full-Heusler MnCo2Si / GGA-PBE / conventional cell volume 178.0 Å³ / number of atoms in the cell 16